[r2SCAN+rVV10] orthorhombic KCa₂Cd₂Sb₃ [#62]: energy spacing of the two uppermost valence bands = 0.00 eV
[r2SCAN] trigonal Mg₃Cu₂Cd₂P₄ [#164], on the lattice of Mg3Cu2Zn2P4: average nearest-neighbor distance ⟨d_NN⟩ = 2.475 Å, avg. NN distance at the Cd site (7 neighbors) = 2.738 Å
[r2SCAN with HSE06 band edges] schafarzikite-type MgSb₂O₄, vacant Mg site (Va_Mg) (remark: further charges may be stable): number of unpaired electrons per defect of charge -1 = 1, number of unpaired electrons per defect of charge -2 = 0.00
[HSE06] CaPdAuGa₂, (100) thin film, about 8 Å thick (on the ordered crystal's own axes): computed band-gap energy = 0.00 eV
[r2SCAN] monoclinic Ca₂Pt₂Ge [#15]: u_rms(Ge) along a at 298 K = 0.091 Å, RMS atomic displacement (Ge, b axis, 298 K) = 0.101 Å, u_rms,∥c(Ge, 298 K) = 0.080 Å
[r2SCAN+rVV10] Pm-3m ScAl3(110) on P-4m2 Ga2AsP(100) [zincblende (110)] (remark: this method failed a lab check: work of separation): work of separation W_sep = 2.00 J m-2
[r2SCAN] orthorhombic Mg₃TiO₂(BO₃)₂ [#26]: Pugh ratio (K/G) = 2.03, longitudinal acoustic velocity = 8.56 km s⁻¹, shear-wave speed c_s = 4.67 km s⁻¹, v_m = 5.21 km s⁻¹, characteristic Debye temperature Θ = 729 K, minimum lattice thermal conductivity = 2.2 W m⁻¹ K⁻¹
[r2SCAN] SrBiO2Br [Cmcm], at 300 K: lattice thermal conductivity along the a axis = 3.4 W m⁻¹ K⁻¹, κ_lat (b axis) = 1.0 W m⁻¹ K⁻¹, lattice part of the thermal conductivity along c = 5.6 W m⁻¹ K⁻¹
[HSE06] alpha-quartz SiO2 [P3221], F on O's site next to interstitial F (remark: shallow levels aren't counted): highest stable charge state = 0 e, minimum stable charge = -2 e
[HISS] orthorhombic In₄PAsSb₂ [#38]: computed smallest direct gap = 0.572 eV, hole eff. mass (directional harmonic avg.) = 0.097 m0
[HSE06] K2BaUSe4 [P2/m]: computed E_g (direct) = 2.51 eV
[GW (G0W0@r2SCAN)] KNaSmTaO5 [P4/nmm] (remark: 4f levels left out): computed band-gap energy = 5.85 eV
[r2SCAN] hexagonal Mg₂Co₃P [#194]: interband ε_2 averaged over 800–2500 nm = 34
[SevenNet-l3i5 (machine-learned potential)] tetragonal AgZn₂AlSe₄ [#121]: volume per atom = 24.5 A^3/atom
[r2SCAN] La3Ni6Zn5 [Immm]: first-neighbor distance r(Ni–Zn) = 2.43 Å, Ni–Ni nearest-neighbor distance = 2.47 Å, first-neighbor distance r(La–Ni) = 2.79 Å
[BLYP+D3(BJ)] tetragonal Mg₂SnSiAs₄ [#82], +2% biaxial strain in the (100) plane, other dimensions held: computed smallest direct gap = 0.921 eV
[r2SCAN] tetragonal Na₂SrCd₂ [#139], neutral vacant Na site (Va_Na), Na-rich: energy of formation = 0.42 eV
[r2SCAN] orthorhombic PbUO₄ (lead uranate) [#57]: G = 34 GPa, Young's modulus = 90 GPa
[r2SCAN with HSE06 band edges] hexagonal LaHPo [#187], native Po interstitial (Poᵢ), in the growth that favours it most (remark: further charges may be stable): formation energy at the VBM for charge state -2 = 9.97 eV
[r2SCAN+rVV10 with HSE06 band edges] MoSTe on PdSe2: barrier height for electrons going from PdSe₂ to MoSTe = 0.349 eV
[r2SCAN+rVV10] monoclinic Tl₂PbIn₂Cl₆ [#12]: convex hull distance ΔE_hull = 81 meV atom⁻¹, cohesive energy = 3.05 eV per atom, ρ = 4.84 g cm⁻³, ΔH_f (incl. SOC) = -1.080 eV per atom
[r2SCAN+rVV10] CrTa4NbC6 [P2/m]: volume per atom = 10.8 A^3/atom
[r2SCAN] Mg2Pb5S5Se2 [Cm], -1% uniaxial strain along [010]: cell length a = 18.15 Å, cell parameter along the b axis = 4.046 Å, lattice constant c = 10.11 Å, ρ = 6.711 g cm⁻³, average nearest-neighbor distance ⟨d_NN⟩ = 2.757 Å, shortest Se–neighbor distance in the first coordination shell = 2.829 Å
[r2SCAN] monoclinic Rb₈ZrMo₆O₂₄ [#12]: stiffness matrix element C44 = 5.6 GPa, stiffness matrix element C55 = 18.1 GPa, stiffness matrix element C66 = 9.6 GPa, stiffness matrix element C15 = 8.1 GPa, stiffness matrix element C25 = 0.0 GPa, stiffness matrix element C35 = -3.1 GPa
[r2SCAN] Ca3Si5 [Fdd2]: plasma energy ħω_p = 1.30 eV, Fermi-surface rms average of v_F = 2.88 ×10⁵ m/s, resistivity–mean free path product (ρλ) = 89.7 ×10⁻¹⁶ Ω m², plasma frequency along the direction where it is lowest = 0.99 eV, highest plasma frequency ω_p in any direction = 1.49 eV, electrical resistivity times electron mean free path (ρ·λ) for transport along the best axis = 70.3 ×10⁻¹⁶ Ω m²
[r2SCAN] orthorhombic LuGe (lutetium monogermanide) [#63]: computed band-gap energy = 0.00 eV
[HSE06 with spin-orbit coupling where it matters, at 300 K] tetragonal Sr₆PbFe₄O₁₀Br₄Cl₂ [#115], carriers: holes (remark: without spin-orbit coupling): hole density-of-states effective mass (HSE06) = 0.77 m0
[r2SCAN] orthorhombic ZrAu₂Zn₂ [#63]: G = 29.3 GPa, Young's modulus = 81.9 GPa, negative ratio of transverse to axial strain = 0.40, ρ = 11.9 g cm⁻³, modulus of hydrostatic compression = 132 GPa, universal anisotropic index = 3.2
[r2SCAN, against HSE06's band edges] Ba4Sn3O10 [Cmce], Se on Sn's site: E_C − E_D = 2.74 eV, depth of the deepest CTL from the closest band edge = 1.92 eV
[r2SCAN] tetragonal sodium metatantalate [#127]: ρ = 7.05 g cm⁻³, formation energy with respect to competing phases = 9 meV atom⁻¹, cohesive energy = 6.38 eV per atom [experiment: NaTaO3 (Pnma): density 7.127 g/cm³ (single crystal)]
[HSE06] rhombohedral In₃Al₄As₇ [#160]: computed band-gap energy = 1.47 eV
[r2SCAN+rVV10] Ba6AgN2 [C2/m]: first-neighbor distance r(Ba–N) = 2.49 Å, first-neighbor distance r(Ba–Ag) = 3.37 Å